First-principles data

Sn(SO4)2 [P21/c] | r2SCAN | average atomic basin volume of tin from Bader analysis 9.6 Å^3 | average atomic basin volume of sulfur from Bader analysis 3.6 Å^3 | average atomic basin volume of oxygen from Bader analysis 15.8 Å^3
FeSi-type RuSi [P213] | r2SCAN | average atomic basin volume of ruthenium from Bader analysis 15.7 Å^3 | average atomic basin volume of silicon from Bader analysis 10.3 Å^3
Ti5Rh6Al intermetallic [Immm] | r2SCAN | average atomic basin volume of titanium from Bader analysis 9.6 Å^3 | average atomic basin volume of rhodium from Bader analysis 20.0 Å^3 | average atomic basin volume of aluminum from Bader analysis 5.8 Å^3
Cs3NaPb2F9 (cesium sodium lead fluoride) [P-3m1] | r2SCAN | average atomic basin volume of cesium from Bader analysis 34.8 Å^3 | average atomic basin volume of sodium from Bader analysis 8.3 Å^3 | average atomic basin volume of lead from Bader analysis 18.4 Å^3 | average atomic basin volume of fluorine from Bader analysis 16.8 Å^3